* CaRhBi (Pnma, orthorhombic): r2SCAN shear modulus G 26.8 GPa, Young modulus 72.2 GPa, Poisson ratio (ν) 0.35, calculated density 8.43 g/cc, hydrostatic bulk modulus 76.4 GPa, universal elastic anisotropy index 0.39
* Cu6TiMoSe8 (P-42m, tetragonal): r2SCAN shear modulus G 23.9 GPa, Young modulus 59.4 GPa, Poisson ratio (ν) 0.24, calculated density 5.48 g/cc, hydrostatic bulk modulus 38.7 GPa, universal elastic anisotropy index 0.23